Calculated properties

| Crystal | Theory | Remark | Base-10 logarithm of the tunnel current density at breakdown [A/cm²] |
|---|---|---|---|
| BN (3C polytype, 9 µm layer, dopant conc. 2E+15 cm⁻³) | VASP (PBE) | an upper limit | -20 |
| diamond-cubic carbon layer with a thickness of 20 µm and a doping concentration of 2.8×10¹⁶ cm⁻³ | Quantum ESPRESSO (PBE) | an upper limit | -20 |
| doped Al3InAs4 layer (d = 1.15 µm, N = 1·10¹⁵ cm⁻³) | band-to-band tunnelling in the simulated diode, from HSE06-matched PBE bands | an upper limit | -20 |
| doped Al3GaSb4 layer (d = 0.65 µm, N = 1·10¹⁵ cm⁻³) | VASP (mBJ) | an upper limit | -20 |